Computed values

r²SCAN+U, scaled to measurement predicts that PbSb2O6-type CaSb2O6 has a r²SCAN+U emission energy Eem of Mn²⁺ of 2.48 eV.